Computed values

* α-PtTi, (001) face, terminated by Pt over Ti: r2SCAN out-of-plane displacement of outer platinum atoms (positive away from the slab centre) -0.17 Å
* Ba2N5NbW (Cmc2_1), (010) face, terminated by a half-occupied layer of N over N and W: r2SCAN out-of-plane displacement of outer nitrogen atoms (positive away from the slab centre) -0.23 Å
* 6H-Ba3Cr2MoO9, (10-12) face, terminated by Ba (out of BaO2) over a half-occupied layer of Ba, 2 O (out of BaO2) and Cr: r²SCAN+U out-of-plane displacement of outer barium atoms (positive away from the slab centre) -0.26 Å
* ErGaIr (Pnma), (001) face, terminated by Er over Ir: r2SCAN out-of-plane displacement of outer erbium atoms (positive away from the slab centre) -0.12 Å
* NiPbY (Pnma), (001) face, terminated by Y over NiPb: r2SCAN out-of-plane displacement of outer yttrium atoms (positive away from the slab centre) -0.36 Å
* Ho2InPd2 (P4/mbm), (201) face, terminated by Pd over Ho: r2SCAN out-of-plane displacement of outer palladium atoms (positive away from the slab centre) -0.19 Å
* Ba2Cu2O5 (Pna2_1), (110) face, terminated by O (out of BaO) over Cu, Ba, a half-occupied layer of O, Ba (out of BaO) and BaO: r2SCAN out-of-plane displacement of outer oxygen atoms (positive away from the slab centre) -0.09 Å
* AgAl5Se8 (P-42m), (101) face, terminated by Se over Se and 2 Al: r²SCAN+rVV10 out-of-plane displacement of outer selenium atoms (positive away from the slab centre) 0.35 Å
* β-Mg2O7V2, (01-1) face, terminated by O over O: r2SCAN out-of-plane displacement of outer oxygen atoms (positive away from the slab centre) 0.41 Å
* F2O3Te2 (P-1), (001) face, terminated by F over OF: r²SCAN+rVV10 out-of-plane displacement of outer fluorine atoms (positive away from the slab centre) 0.01 Å
* ClCsO5SeU (P2_1/c), (010) face, terminated by Cl over O, O, USe, 2 O and O: r2SCAN out-of-plane displacement of outer chlorine atoms (positive away from the slab centre) -0.08 Å
* w-BN (P63mc), (10-10) surface, ending in BN over BN: r2SCAN out-of-plane displacement of outer boron atoms (positive away from the slab centre) -0.22 Å, out-of-plane displacement of outer nitrogen atoms (positive away from the slab centre) -0.05 Å